formula  space group  case  functional  result
CoPt4  I4/mmm  -1.6% biaxial strain in the (001) plane  PBEsol+DMFT  Sommerfeld coefficient γ 58.80 mJ/(mol K²)
monoclinic PaLiRbTe4  P21/m, no. 11  -  r2SCAN+rVV10  formation energy relative to the convex hull 57 meV atom⁻¹; cohesive energy (E_coh) 3.78 eV per atom; electronic DOS g(EF) 0.15 per eV per atom; Sommerfeld parameter γ from the bare DOS at EF 2.52 mJ/(mol K²); mass density 6.09 g/cm^3; ΔEf with SOC -1.030 eV per atom